Computed values

According to HSE06, rhombohedral Lu2N [R-3m] has a unit cell volume (hexagonal axes) of 169.4 Å³ and a number of formula units Z of 3.
According to PBEsol, monoclinic BrCs6H4I [C2/m] has a unit cell volume (24 atoms) of 891.5 Å³ and a volume per atom of 37.15 Å³.
At the OFR2 level, tetragonal CuInSe2 (copper indium diselenide) [I-42m] shows a unit cell volume (Z = 4) of 412.0 Å³.
At the r2SCANh level, triclinic GaIr6O36Sc17 [P1] shows a volume of the unit cell (Z = 1) of 694.2 Å³.
At the r2SCAN-L level, rhombohedral Ge2La2Se [R-3m] shows a unit cell volume (hexagonal axes) of 390.7 Å³ and a number of atoms in the cell of 15.
At the HSE06 level, tetragonal CLaSi2W2 [P4/mmm] shows a unit-cell volume (6 atoms) of 97.16 Å³ and a volume per atom of 16.19 Å³.
According to rVV10, wurtzite ZnO [P63mc] has a volume of the conventional unit cell (Z = 2) of 49.72 Å³.
At the r2SCAN level, monoclinic B3FO4 [P21/c] shows a unit cell volume (32 atoms) of 397.8 Å³ and a volume per atom of 12.43 Å³.
At the GFN1-xTB (tight binding) level, trigonal AsB6N5 [P31m] shows a cell volume V (12 atoms) of 84.73 Å³.
According to r2SCAN0, cubic GeLi2Zn [F-43m] has a unit cell volume of 225.6 Å³ and a number of formula units Z of 4.
According to r2SCAN, monoclinic La3Y [C2/m] has a unit-cell volume (Z = 2) of 291.3 Å³ and a volume per atom of 36.41 Å³.
At the vdW-DF-cx level, monoclinic AsSSbTe [P21/m] shows a unit-cell volume (Z = 2) of 206.9 Å³.
According to GFN1-xTB (tight binding), anti-CdI2-type dititanium oxide has a unit-cell volume (Z = 1) of 37.58 Å³.
At the vdW-DF-cx level, Ge2Te3 [P-31m] shows a cell volume V of 286.2 Å³, a number of atoms in the cell of 10 and a volume per atom of 28.62 Å³.
At the rev-vdW-DF2 level, InBNSb [P3m1] shows a cell volume of 134.3 Å³, a number of atoms in the cell of 8 and a volume per atom of 16.79 Å³.
According to PBE, GaAl3B2P6 [Cm] has a unit-cell volume (24 atoms) of 419.5 Å³.
At the PBEsol level, cubic EuLaMg2 [Fm-3m] shows a unit cell volume of 481.3 Å³ and a number of atoms in the cell of 16.
According to r2SCAN, monoclinic Ag4P12Zn [P21] has a conventional cell volume (34 atoms) of 646.7 Å³.
According to r2SCAN+rVV10, monoclinic Cs2PbSn [C2/c] has a unit cell volume (Z = 8) of 1537 Å³.
According to r2SCAN+rVV10, monoclinic As3CrFe3 [P21/m] has a unit cell volume of 204.3 Å³, a number of atoms in the cell of 14 and a volume per atom of 14.59 Å³.
According to r2SCAN+D3(BJ), trigonal Cl2Mg2Te [P-3m1] has a unit cell volume (Z = 1) of 119.1 Å³.
At the mBEEF level, orthorhombic CuGaMgRh [Pmmm] shows a volume of the unit cell (4 atoms) of 54.97 Å³.
According to r2SCAN, Ta3V8Ir [R3m] has a conventional cell volume (hexagonal axes) of 522.0 Å³, a number of formula units Z of 3 and a volume per atom of 14.50 Å³.
According to MACE-MPA-0 (machine-learned potential), orthorhombic O4PtSn [Cmmm] has a unit-cell volume (Z = 2) of 144.5 Å³.